DFT results

MnNa₂Te₃ (space group C2/m, No. 12) by r2SCAN+rVV10 => net magnetic moment μ 0.50 Bohr magnetons per atom
CdAg₂SiSe₃S (space group Cm, No. 8) by r2SCAN with spin–orbit coupling => valence-band spin splitting 25 meV, spin-splitting coefficient αVB 0.16 eV Å, CB spin splitting 1 meV, spin-splitting parameter α of the conduction band 0.13 eV Å
TiCu₄Te₄ (space group I4̄2m, No. 121) by r2SCAN+rVV10 => atomic volume 23.3 Å3/atom
IrY₁₄Na₂O₁₄I₁₄Br₅ (space group P1̄, No. 2), Ca atom occupying an Y lattice site by r2SCAN, against HSE06's band edges => acceptor charge transition level referenced to the VBM 0.50 eV, ionisation energy of the defect's deepest level with respect to the closer band edge 0.50 eV, peak position of the acceptor luminescence band 1.56 eV, classical carrier capture barrier ΔEb 2.05 eV
SnSr₂SeS₃ (space group Ama2, No. 40) by r2SCAN+rVV10 => Sn–S nearest-neighbor distance 2.40 Å, Sn–Se nearest-neighbor distance 2.56 Å, Sr–Se nearest-neighbor distance 2.99 Å, Sr–S nearest-neighbor distance 3.02 Å
Zn₂Au₄ScY (space group R3̄m, No. 166) by r2SCAN => Vzz at the Y nucleus -1.61 ×10²¹ V/m², EFG asymmetry parameter η at the Y site 0.00, Vzz at the Sc nucleus -0.42 ×10²¹ V/m², EFG asymmetry parameter η at the Sc site 0.00, magnitude of e²qQ/h at the Sc site 2.23 MHz, highest NQR transition frequency for Sc 0.478 MHz
InAlAsBi (space group P4̄m2, No. 115) by r2SCAN => crystallographic density Dx 5.871 g/cc, ⟨dNN⟩ 2.637 Å, a 4.384 Å, lattice parameter c 12.53 Å, mean distance between the bismuth site and the 4 closest atoms 2.787 Å
NiPdAs (space group P4/nmm) by r2SCAN => N_3d(EF) of Ni in states/(eV·Ni atom) 0.91, N_4d(EF) of Pd in states/(eV·Pd atom) 0.48, N_4s(EF) of As in states/(eV·As atom) 0.11, N_4p(EF) of As in states/(eV·As atom) 0.62
BiMnO(PO4) (space group P-1) by r2SCAN+U => d ln M/d ln V 0.03, B 63.7 GPa
C₁₃H₁₇NO₄S (space group P2₁, No. 4) by r2SCAN+rVV10 shifted to the HSE06 gap => refractive index n (λ → ∞) 1.67, electronic dielectric constant 2.78, refractive index at 589 nm 1.69, birefringence Δn at long wavelengths 0.144, Δn at 589 nm 0.163, Abbe number 36
PtLa₂Ge₂ (space group C2/m, No. 12) by r2SCAN => R at λ = 450 nm 41 %, R at λ = 550 nm 47 %, R at λ = 633 nm 47 %, R at λ = 650 nm 47 %
SrPtZnSi2 (space group I-4m2) by r2SCAN => atomic volume 18.3 Å3/atom
thallium jarosite (TlFe₃S₂O₁₄H₆), absolute temperature 300 K by r2SCAN+U => upper cut-off frequency enclosing 50% of the integrated spectral thermal conductivity κ(ω) for 100 nm grains 60 cm-1, upper cut-off frequency enclosing 90% of the integrated spectral thermal conductivity κ(ω) for 100 nm grains 262 cm-1
CZGS (space group Ama2, No. 40), same cell size and shape as Cu₂ZnSnS₄ by PBEsol => density of states within about 0.4 eV of the Fermi energy 0.352 states/eV per atom
CoNd₂N₃ (space group Immm, No. 71) by r2SCAN (remark: 4f moments left out) => maximum magnetic moment on an individual atom 1.48 Bohr magnetons, μ0M 0.29 T, abs((N_↑ − N_↓)/(N_↑ + N_↓)) at EF 71 %, E(lowest non-FM order) − E(FM) 10 meV per magnetic atom
MnHgBeSe₃ (space group Imm2, No. 44) by PET-OMat-S (machine-learned potential) (remark: not the ground state) => min. optical phonon freq. at Γ (imag. as negative) 31.39 cm-1
NbZrSi (space group I4/mmm, No. 139) by PBEsol => net magnetic moment μ 0.00 Bohr magnetons per atom
In₂Ca₅N₄ (space group Cmce, No. 64) by r2SCAN => mean Bader charge on calcium atoms 1.39 e, mean Bader charge on indium atoms 0.33 e, mean Bader charge on nitrogen atoms -1.87 e
Zn₄Zr₅Si₄ (space group I4/m, No. 87) by r2SCAN (remark: metallic, and in good metals electrons carry most of the heat) => bulk-to-shear modulus ratio 1.71, speed of sound (longitudinal) 6.05 km s⁻¹, transverse elastic wave velocity vt 3.47 km s⁻¹, mean sound velocity vm 3.85 km s⁻¹, Debye temperature (ΘD) 446 K, κ_min 1.1 W/(m·K)
Ba3Pd2Bi3 (space group Cmcm) by r2SCAN+rVV10 => interband imaginary permittivity ε″ at 3 eV 11, interband imaginary permittivity ε″ at 5 eV 6.4
Hg8SeTe7 (space group P3m1) by HSE06 => min. optical phonon freq. at Γ (imag. as negative) 12.82 cm-1
Ni₂Ti₃ (space group Pmmm, No. 47) by r2SCAN => E_f -0.28 eV per atom
GaRbH₄ (space group F4̄3m, No. 216), same cell size and shape as CsGaH₄ by HISS => theoretical bandgap energy 6.54 eV
Ga₂PtRhSr (space group I4̄m2, No. 119) by r2SCAN => DOS at EF 0.37 per eV per atom
SnErCsI₆ (space group P312, No. 149) by r2SCAN+rVV10 (remark: 4f levels left out) => energy above hull (E_hull) 46 meV/atom, crystallographic density Dx 4.43 g/cc, formation energy with SOC -1.240 eV per atom
Ti5Ga3 (space group I4/mcm) by r2SCAN => shear modulus 75 GPa, Young's modulus 186 GPa
AgMg(110) on CaF2(111) (fluorite structure) by r2SCAN+rVV10 (remark: this method failed a lab check: a work of adhesion's change between two substrates) => work of separation W_sep 0.50 J m⁻², effective work of adhesion min(W_sep, 2γ_metal) 0.50 J m⁻², contact angle 123 degrees
PdP4 (space group P21/c) by r2SCAN => maximum ρλ over the transport axes 22.3 ×10⁻¹⁶ Ω m²
TeS (space group P1, No. 1) by r2SCAN+rVV10 => averaged Te self-IFC 94 N/m, averaged S self-IFC 109 N/m
Na2PdCl5 (space group Cmcm) by r2SCAN+rVV10 => Pd–Cl nearest-neighbor distance 2.30 Å, Na–Cl nearest-neighbor distance 2.66 Å
AgPd₉La₂ (space group P4/mmm, No. 123) by r2SCAN => compression modulus 126 GPa
Mn₈TaTi₃ (space group P3m1, No. 156) by r2SCAN => largest on-site spin moment (sphere-integrated) 2.87 Bohr magnetons